alpha-germanium by Tersoff (force field) => cell volume V (8 atoms) 181.0 Å³, volume per atom 22.63 Å³
tetragonal Fe<sub>2</sub>CoNi in P4/mmm by EAM (force field) => volume of the unit cell 45.46 Å³, number of atoms in the cell 4
tetragonal Ta<sub>2</sub>MoSi<sub>6</sub> in I4/mmm by r2SCAN meta-GGA => conventional cell volume (Z = 2) 254.4 Å³
tetragonal TiTa<sub>2</sub>W in P4/mmm by HSE06 hybrid DFT => unit-cell volume 68.98 Å³, number of formula units Z 1, volume per atom 17.24 Å³
orthorhombic Rb<sub>2</sub>ZnSb<sub>2</sub>Te<sub>5</sub> in Pnnm by HSEsol => conventional cell volume (Z = 4) 1437 Å³
tetragonal ordered CaSe<sub>0.5</sub>Te<sub>0.5</sub> in P4/mmm by LAK => volume of the unit cell 121.7 Å³, number of atoms in the cell 4, volume per atom 30.42 Å³
orthorhombic Hf<sub>3</sub>CO<sub>2</sub> in Immm by r2SCAN meta-GGA => cell volume 145.3 Å³, number of formula units Z 2
trigonal SnZrGe<sub>2</sub> in P3m1 by PET-OMAD-S (machine-learned potential) => volume of the conventional unit cell 89.57 Å³, number of formula units Z 1
triclinic LiCoBO<sub>3</sub> in P-1 by r2SCAN meta-GGA => unit-cell volume 116.2 Å³, number of atoms in the cell 12, volume per atom 9.680 Å³
trigonal WSn<sub>3</sub>Se<sub>8</sub> in P-3m1 by rev-vdW-DF2 => volume of the conventional unit cell 306.7 Å³, number of formula units Z 1
MoZn5 in P-62m by r2SCAN meta-GGA => unit cell volume 85.24 Å³, number of atoms in the cell 6
hexagonal EuCo<sub>2</sub>Al<sub>9</sub> in P6/mmm by DFT (PBE) => conventional cell volume (12 atoms) 208.8 Å³
rhombohedral indium gallium zinc oxide (InGaZnO<sub>4</sub>) in R3m by GAM => unit cell volume (hexagonal axes, 21 atoms) 261.1 Å³
cubic titanium (Ti) in Fm-3m by DFT-LDA => cell volume 63.97 Å³, number of atoms in the cell 4, volume per atom 15.99 Å³
hexagonal lutetium oxysulphide (Lu<sub>2</sub>O<sub>2</sub>S) in P6<sub>3</sub>/mmc by DFT (PBEsol) => cell volume V 151.8 Å³, number of atoms in the cell 10
rhombohedral LiIrSi<sub>2</sub>O<sub>6</sub> in R3 by HSE06 hybrid DFT => volume of the conventional unit cell (hexagonal axes) 254.8 Å³, number of atoms in the cell 30
rhombohedral SrCu<sub>2</sub>Zn in R-3m by vdW-DF-cx => unit cell volume (hexagonal axes, 12 atoms) 239.3 Å³
rhombohedral Co<sub>4</sub>NiSi<sub>10</sub> in R-3m by r2SCAN meta-GGA => volume of the unit cell (hexagonal axes, 45 atoms) 565.4 Å³
hexagonal LaGdCd<sub>6</sub> in P-6m2 by DFT (PBEsol) => unit cell volume (8 atoms) 191.1 Å³
rhombohedral KSnAs in R3m by MACE-MPA-0 (machine-learned potential) => unit-cell volume (hexagonal axes, 9 atoms) 283.5 Å³, volume per atom 31.50 Å³
orthorhombic K<sub>2</sub>CaI<sub>4</sub> in Pbam by r2SCAN meta-GGA => unit-cell volume (Z = 2) 608.7 Å³, volume per atom 43.48 Å³
Pb3SeSTe in C2/c by PET-OMAD-S (machine-learned potential) => cell volume (Z = 4) 701.5 Å³
Sr7Ag2O12 in R32 by r2SCAN meta-GGA => cell volume V (hexagonal axes, Z = 3) 963.9 Å³, volume per atom 15.30 Å³
monoclinic ordered Cs<sub>0.5</sub>Rb<sub>0.5</sub>KPtTe<sub>2</sub> in C2 by r2SCAN meta-GGA => volume of the conventional unit cell 703.3 Å³, number of atoms in the cell 20, volume per atom 35.17 Å³